Computed values

r²SCAN predicts that LaPt2 [P6/mmm] has a cell volume V of 68.97 Å³, a number of atoms in the cell of 3 and a volume per atom of 22.99 Å³.

HSE06 predicts that AlB₂BiO₆ [#5] has a cell volume V (Z = 2) of 286.8 Å³ and a volume per atom of 14.34 Å³.

r2SCAN+U+rVV10 gives Cs₄FeO₃ [#2] a cell volume V of 414.1 Å³ and a number of atoms in the cell of 16.

HSE06 gives Ni₂Sc₅YZn₄ [#12] a cell volume V (Z = 2) of 441.1 Å³ and a volume per atom of 18.38 Å³.

r²SCAN predicts that GePt₄Si₃Ta₄ [#8] has a cell volume V of 374.5 Å³ and a number of formula units Z of 2.

r2SCAN+rVV10 gives Br₆GdRb₃ [#5] a cell volume V (20 atoms) of 862.8 Å³.

AM05 gives MnNi2 [Immm] (remark: not the ground state) a cell volume V of 62.00 Å³ and a number of formula units Z of 2.

r²SCAN predicts that AgCr₅S₈ [#11] has a cell volume V (28 atoms) of 511.0 Å³ and a volume per atom of 18.25 Å³.

r2SCAN+D4 predicts that orthorhombic BaBr₂ has a cell volume V of 408.8 Å³ and a number of atoms in the cell of 12.

SevenNet-0 (machine-learned potential) gives BiO₃V [#160] a cell volume V (hexagonal axes) of 202.4 Å³ and a number of formula units Z of 3.

r2SCAN+rVV10 predicts that I₂SiTm₂ [#166] has a cell volume V (hexagonal axes, 15 atoms) of 464.2 Å³.

HSE06 predicts that As₂Cs₃Ga₃H₃Sb [#146] has a cell volume V (hexagonal axes, 36 atoms) of 934.6 Å³ and a volume per atom of 25.96 Å³.